Ba2GdRuO6 (Fm-3m) by DFT (r2SCAN) -> electron effective mass for density of states calculations 1.4 m_0, N_c at room temperature 4.1e+19 cm^-3, energy difference from the first conduction band to the next with the same spin 0.54 eV, hole mass 2.4 m_0, m_h* (DOS) 3.2 m_0, effective DOS N_v (T = 300 K) 1.4e+20 cm^-3
Sr2NiZn7 (P-4m2) by DFT (r2SCAN) -> absorptive part of the interband relative permittivity at 3 eV 6.8, absorptive part of the interband relative permittivity at 5 eV 4.6
EuRu2Si2 (I4/mmm) by DFT (r2SCAN) -> D(E_F) 0.66 per eV per atom
junction between In0.375Ga0.625As0.375P0.625 and AlGaAs (Al fraction 0.9375) on a (001) GaAs substrate by HSE06+SOC -> CBM of Al0.9375Ga0.0625As relative to In0.375Ga0.625As0.375P0.625 0.126 eV, VBM of In0.375Ga0.625As0.375P0.625 relative to Al0.9375Ga0.0625As 0.282 eV, computed E_g(In0.375Ga0.625As0.375P0.625) 1.560 eV, computed E_g(Al0.9375Ga0.0625As) 1.968 eV
Ba2SrPd4Sb3 (P-4m2) by r2SCAN+rVV10 -> density ρ 7.57 g/cm^3
SrAg2RuCl8 (P-1) by r2SCAN+rVV10 -> energy above the ground-state hull 51 meV per atom, cohesive energy (E_coh) 3.37 eV atom⁻¹, density ρ 3.99 g/cm^3
alpha-Ge3N4 by DFT (r2SCAN) -> electron Fröhlich coupling constant 0.682, electron polaron stabilization energy 56 meV, e⁻ polaron eff. mass 0.30 m_0, mean longitudinal optical phonon energy 82 meV
MgRhSb (F-43m) by DFT (r2SCAN) -> magnetic moment per atom 0.00 Bohr magnetons per atom